Q: What does r²SCAN give for BiFe2SbV2 [P-4m2]?
A: The conventional cell volume is 98.60 Å³, the number of formula units Z is 1 and the volume per atom is 16.43 Å³.

Task: estimate the SevenNet-l3i5 (machine-learned potential) result for Al2Cu3LaO6 [C2/m].
Answer: unit cell volume 297.0 Å³ and number of formula units Z 2

Q: What does r²SCAN give for scheelite-type calcium molybdenum oxide [I41/a]?
A: The unit cell volume is 312.4 Å³, the number of formula units Z is 4 and the volume per atom is 13.02 Å³.

Q: What does BLYP give for PdCrO2 [R-3m]?
A: The cell volume V (hexagonal axes, 12 atoms) is 142.6 Å³.

Task: estimate the HSE result for InN4ScY2 [Pmmm].
Answer: cell volume 106.4 Å³ and number of atoms in the cell 8

Q: What does RPBE give for VW2 [Fmmm]?
A: The volume of the conventional unit cell (Z = 4) is 186.1 Å³ and the volume per atom is 15.51 Å³.

Task: estimate the GGA-PBEsol result for CdMg4O5 [I-4m2].
Answer: unit-cell volume 254.0 Å³, number of formula units Z 2 and volume per atom 12.70 Å³

Task: estimate the GGA-PBEsol result for W2C (tungsten hemicarbide) [Pnnm].
Answer: unit cell volume (6 atoms) 73.74 Å³

Q: What does r²SCAN give for VRh [P4/mmm]?
A: The unit cell volume (Z = 1) is 26.80 Å³.

Task: estimate the PET-OMAD-S (machine-learned potential) result for TiTaNb2 [F-43m].
Answer: cell volume 275.8 Å³ and number of atoms in the cell 16

Q: What does GGA-PBEsol give for Co2Ni8Pt [C2/m]?
A: The volume of the conventional unit cell (22 atoms) is 239.0 Å³.

Q: What does GGA-PBEsol give for PtRu [R-3m]?
A: The unit cell volume (hexagonal axes) is 84.75 Å³ and the number of formula units Z is 3.

Task: estimate the DFT-LDA result for demicheleite-(Cl) (bismuth thiochloride) [Pnma].
Answer: cell volume V (Z = 4) 292.1 Å³

Task: estimate the r²SCAN+rVV10 result for C30H16Cl2CuN4O4 [P-1].
Answer: unit-cell volume (Z = 1) 592.8 Å³ and volume per atom 10.40 Å³

Task: estimate the PET-MAD-S 1.6 (machine-learned potential) result for CdMg2 [Fm-3m].
Answer: unit-cell volume 304.9 Å³, number of atoms in the cell 12 and volume per atom 25.41 Å³

Q: What does PET-MAD-S 1.6 (machine-learned potential) give for In3AlP2Sb2 [Amm2]?
A: The unit cell volume is 458.2 Å³ and the number of atoms in the cell is 16.